Calculated properties

Pb3OSeS (P2_1/m, No. 11) / r2SCAN+rVV10 / energy above hull 16 meV/atom / cohesive energy 3.84 eV/atom / density 8.36 g/cm³ / formation energy with spin-orbit coupling -0.744 eV/atom
FrCs3Br4 (Cmmm) / HSEsol / lowest optical phonon at the zone centre (negative if imaginary) 23.29 cm⁻¹
Cd5Ag5Li2 (C2/m, No. 12) / r²SCAN / formation energy -0.13 eV per atom
Al2CoSc (Cmcm, No. 63) / r²SCAN / interband ε2 (0.5 eV) 53 / interband ε2 (0.75 eV) 36 / interband ε2 (1 eV) 27 / interband ε2 (1.25 eV) 24 / interband ε2 (1.5 eV) 22 / interband ε2 (2 eV) 20
Mg3LaCa2 (P4/mmm, No. 123) / r²SCAN / bulk modulus 29 GPa
Sn2InPtBa (Imm2, No. 44) / r²SCAN / lattice constant a 4.814 Å / lattice constant b 4.955 Å / lattice constant c 11.36 Å / density 8.389 g/cm³ / mean distance to the nearest neighbour 2.850 Å
La3Si3Cl2 (C2/m, No. 12) / r2SCAN + SOC (remark: The undoped crystal's own electrons and holes change the coefficient by 10 μV/K or more up to 10²¹ per cm³ at 300 K, up to 10²¹ at 600 K and up to 10²¹ at 900 K, and the second set's often at heavier doping and lower temperature too. Those values, of which some even have their sign reversed, hang on the overlap, and on giving electrons and holes the same relaxation time. r2SCAN can close a real gap. HSE06 gives these bands no gap) / undoped Seebeck coefficient with scattering by density of states (300 K) -25 μV/K / undoped Seebeck coefficient with scattering by density of states (600 K) -31 μV/K / undoped Seebeck coefficient with scattering by density of states (900 K) -27 μV/K
BiAl2Sb (I-42d, No. 122), aluminum-site magnesium / DD-RSH-CAM / transition level above valence band (0/-1) 0.03 eV / transition level below conduction band (0/-1) 1.32 eV
OsGaLi4O6 (C2, No. 5) / r²SCAN / nearest neighbours (Os–O) 1.97 Å / nearest neighbours (Ga–O) 1.99 Å / nearest neighbours (Li–O) 2.05 Å
orthorhombic BaH4P2O8 / r²SCAN / electron mass (along a) 0.50 m_e / electron mass (along b) 0.51 m_e / electron mass (along c) 0.53 m_e
C10H9CuN2O8 (P-1, No. 2) / r2SCAN + SOC / valence spin splitting 0.00 meV / valence spin splitting coefficient α 0.00 eV Å / conduction spin splitting 0.00 meV / conduction spin splitting coefficient α 0.00 eV Å
Sc5Sb2P (Pnma, No. 62) / r²SCAN / states at Fermi level with spin-orbit coupling 0.66 per eV per atom